Task: estimate the r2SCAN result for HfAg2Zn9 (space group R-3m).
Answer: cell volume V (hexagonal axes, Z = 3) 545.0 Å³ and volume per atom 15.14 Å³

Q: What does r2SCAN give for GaSc2Y3N6 (space group P3m1, no. 156)?
A: The cell volume V (Z = 1) is 152.3 Å³.

Task: estimate the MACE-MPA-0 (machine-learned potential) result for Li2RbAs (space group R-3m, no. 166).
Answer: cell volume V (hexagonal axes, 12 atoms) 320.8 Å³

Q: What does MACE-MPA-0 (machine-learned potential) give for Ta2Co (space group I4/mcm)?
A: The cell volume V is 187.4 Å³ and the number of atoms in the cell is 12.